Calculated properties

TaSe<sub>2</sub> (P6<sub>3</sub>/mmc, #194) by rev-vdW-DF2 → unit cell volume (Z = 2) 135.2 Å³
NbPd<sub>2</sub>Al (P4/mmm, #123) by AM05 → unit cell volume 59.12 Å³, number of formula units Z 1
Ag<sub>3</sub>ZnIn (P-1, #2) by r²SCAN → unit-cell volume (Z = 2) 177.3 Å³
ZrOTe (P213) by r²SCAN → unit cell volume 224.5 Å³, number of formula units Z 4
SrSnO<sub>3</sub> (Imma, #74) by rigid-ion Morse (force field) → volume of the unit cell (20 atoms) 267.6 Å³
SrCaMg(BO<sub>3</sub>)<sub>2</sub> (Cm, #8) by HSE → cell volume (22 atoms) 239.8 Å³
NbPd4Au2 (P1) by r²SCAN → volume of the conventional unit cell (Z = 2) 222.5 Å³
AgScS<sub>2</sub> (P3m1, #156) by OFR2 → cell volume V 81.50 Å³, number of atoms in the cell 4
In<sub>4</sub>AsPBi<sub>2</sub> (I-4, #82) by GGA-PBEsol → cell volume V 508.5 Å³, number of atoms in the cell 16, volume per atom 31.78 Å³
CoNiO<sub>2</sub> (P2/m, #10) by CHGNet 0.3.0 (machine-learned potential) (remark: doubtful) → unit cell volume 38.44 Å³, number of formula units Z 1
Sc<sub>2</sub>ZnAl (Fm-3m, #225) by r²SCAN → volume of the conventional unit cell 303.0 Å³, number of atoms in the cell 16
W<sub>2</sub>SSe<sub>3</sub> (P3m1, #156) by GFN1-xTB (tight binding) → unit cell volume 109.9 Å³, number of formula units Z 1